DFT results

At the r²SCAN level, Y6Ru5In [Cmmm] shows a resistivity times mean free path along worst axis of 23.9 ×10⁻¹⁶ Ω m².

According to HSE, K3Sb [P63/mmc] has a computed least direct gap of 0.98 eV and a computed band gap with spin-orbit coupling of 0.85 eV. Experimentally, it has a band gap of 1.1 eV (hexagonal, Na3As type, n-type) and a band gap of 1.1 eV (hexagonal, n-type photocathode).

According to r2SCAN+U+rVV10, nickel manganese chloride (NiMn₅Cl₁₂) [C2/m] has a Curie Weiss temperature of -0.69 K.

According to r2SCAN+D3(BJ), germanium disulfide [P4₂/nmc] has an onset of strong absorption (10 per μm) of 3.728 eV, a reflectance at 589 nm of 21.60 %, a refractive index at 589 nm of 2.734, an extinction coefficient at 589 nm of 0.078, a refractive index at 193 nm of 2.256 and an extinction coefficient at 193 nm of 1.940. In experiments on GeS2 (amorphous), the refractive index is 2.2 (at 589 nm).

According to r2SCAN+rVV10 with HSE06 band edges, Cmcm HfGe2(010) on Cmc21 Bi2GeO5(100) (remark: this method failed a lab check: a barrier's change between two metals on one substrate) has a hole barrier of 2.75 eV.

At the r²SCAN level, cobalt vanadium silicide (Co₂VSi) [Fm-3m] shows a rms displacement along one axis at 0 K (Co) of 0.039 Å, a rms displacement along one axis at 0 K (V) of 0.038 Å and a rms displacement along one axis at 0 K (Si) of 0.046 Å.

At the r²SCAN level, the (100) surface plane of strontium bismuth oxide (Sr₂Bi₂O₇) [Imma] shows a surface energy of 1.1 J/m2.

At the r²SCAN level, cadmium zinc selenide (CdZn₇Se₈) [F-43m] shows a mean static permittivity of 9.7, a mean polar phonon of 30 meV and a mean phonon of 18 meV.

According to HSE06+D3, monoclinic CuF2 [P21/c] has a computed band gap of 4.7 eV.

At the r2SCAN+rVV10 level, PaSe4Br6 [P-1] shows a mean Bader charge (Pa) of 2.43 e, a mean Bader charge (Se) of 0.15 e and a mean Bader charge (Br) of -0.51 e.

At the HSE06+SOC level, electrons in the conduction band of Zn₂SnSiP₄ [I-4] shows a Seebeck coefficient at 900 K (doping 1e+18 per cm³) of -658 μV/K, a Seebeck coefficient at 900 K (doping 1e+19 per cm³) of -462 μV/K, a Seebeck coefficient at 900 K (doping 1e+20 per cm³) of -280 μV/K and a Seebeck coefficient at 900 K (doping 1e+21 per cm³) of -133 μV/K.

According to r2SCAN+rVV10, SrLa2Te4 [Cmcm] has a field gradient Vzz (Sr) of 4.73 ×10²¹ V/m², a field gradient's asymmetry (Sr) of 0.48, a quadrupole coupling size (Sr) of 34.9 MHz, a highest NQR line (Sr) of 5.70 MHz, a field gradient Vzz (La) of -3.96 ×10²¹ V/m² and a field gradient's asymmetry (La) of 0.29.